## Co2B (cobalt boride) (I4/mcm, No. 140)
revTPSS results
total magnetic moment per formula unit: 2.20 μB

## Ag4Cr5S10 (silver chromium sulfide) (C2/m, No. 12)
r2SCAN+rVV10 results
total magnetic moment per formula unit: 8.00 μB

## Ca3RuO5 (calcium ruthenium oxide) (P-1, No. 2)
r2SCAN results
magnetic moment: 0.00 μB per formula unit

## MgGeN2 (I-42d, No. 122)
HSE06 results
magnetic moment: 0.00 μB/formula unit

## Ni-Rh-Pt compound Ni5Rh6Pt (Cmmm, No. 65)
r2SCAN results
net magnetic moment: 10.01 μB/formula unit

## Ce-Ni-Zn compound Ce2Ni3Zn14 (R-3m, No. 166)
r2SCAN results
remark: the magnetic order is undecided
magnetic moment: 1.98 μB/formula unit

## LiAuS2 (lithium gold sulfide) (C2/m, No. 12)
HSE06 results
net magnetisation: 0.00 μB per formula unit

## pyrophanite (MnTiO3) (R-3)
r2SCAN+U results
magnetic moment: 0.00 μB per formula unit

## V7La24BO48 (Pm, No. 6)
r2SCAN+U results
remark: the magnetic order is undecided
total spin moment per formula unit: 14.00 μB

## Rb2WI6 (rubidium tungsten iodide) (I4/m, No. 87)
r2SCAN+U+rVV10 results
total spin moment per formula unit: 0.00 μB

## BaB2C8 (Cc, No. 9)
HSE06 results
net moment per formula unit: 0.00 μB

## Y-Ga compound YGa3 (P63/mmc, No. 194)
r2SCAN results
magnetic moment: 0.00 μB per formula unit

## BaHfV2O8 (P-3m1)
r2SCAN results
magnetic moment: 0.00 μB/formula unit

## Mg3CuO4 (magnesium copper oxide) (Cmmm, No. 65)
PBEsol results
remark: other calculations of this phase find no net moment
net moment: 1.00 μB/formula unit

## HgV2O6 (mercury vanadium oxide) (C2/m, No. 12)
r2SCAN+D4 results
net magnetic moment: 0.00 μB per formula unit

## Sr4Ge3N2 (P21/m, No. 11)
r2SCAN+rVV10 results
magnetic moment: 0.00 μB/formula unit

## Ba2CdSe3 (barium cadmium selenide) (Pnma, No. 62)
r2SCAN+rVV10 results
total spin moment: 0.00 μB/formula unit

## Rh-Zr-Ga compound Rh2ZrGa (I4/mmm, No. 139)
r2SCAN results
net magnetic moment: 0.00 μB per formula unit

## UPd2Si2 (I4/mmm)
HSE06 results
net magnetic moment: 0.00 μB per formula unit

## Mn2SiP4O14 (C2/c, No. 15)
r2SCAN+U results
magnetic moment: 0.00 μB/formula unit

## C16H36Cu2F12N6O4P2 (P-1, No. 2)
r2SCAN+rVV10 results
total spin moment: 0.00 μB/formula unit

## SnZnCu2Te2S2 (C2, No. 5)
r2SCAN+rVV10 results
total spin moment: 0.00 μB/formula unit

## Na3W2Mo2O12 (sodium tungsten molybdenum oxide) (P4/mmm, No. 123)
r2SCAN results
net magnetic moment: 0.00 μB per formula unit

## TiMo2S4 (titanium molybdenum sulfide) (C2/m, No. 12)
r2SCAN results
total spin moment: 0.00 μB/formula unit